Computed values

Q: What does r²SCAN+rVV10 give for Tl₃PO₃S (P6₃)?
A: The ρ_calc is 6.93 g/cm3, the energy relative to competing phases is 44 meV/atom and the E_coh is 4.15 eV per atom.

Task: estimate the r²SCAN result for Ca4GeN4 (P-43n).
Answer: ρ_calc 3.66 g/cm3, energy relative to competing phases 54 meV/atom and E_coh 4.42 eV per atom